Computed values

amorphous As45Te29Se26 by r2SCAN+rVV10 (remark: a learned potential made the glass; this method failed its lab check; its conductivities tend to be low) → Allen-Feldman thermal conductivity at 300 K 0.134 W/(m K), thermal diffusivity at 300 K 0.103 mm²/s